the study of doping limits (r2SCAN, against HSE06's band edges) gives Ga27Sb26N [P1] a n-type doping limit below the conduction-band bottom of 0.57 eV and a p-type doping limit above the valence-band top of 0.27 eV.

the study of doping limits (r2SCAN, against HSE06's band edges) gives AlZn6AgTe2S6 [Pmn2_1, no. 31] a n-type doping limit below the conduction-band bottom of 1.12 eV, a p-type doping limit above the valence-band top of 0.73 eV and a lower doping limit of 0.73 eV.